We ran DFT (PBEsol) on monoclinic Mg2GaSi in #5 and found that its unit cell volume (Z = 2) is 152.4 Å³.
We ran DFT (PBE) on hexagonal CoAl7 in #187 and found that its volume of the conventional unit cell (8 atoms) is 123.4 Å³ and its volume per atom is 15.43 Å³.
We ran BEEF-vdW on tetragonal Hf3CN2 in #139 and found that its unit cell volume is 143.9 Å³, its number of formula units Z is 2 and its volume per atom is 12.00 Å³.
When hexagonal Pd2CuZn6 in #189 is calculated with rev-vdW-DF2, the conventional cell volume (9 atoms) is 127.5 Å³.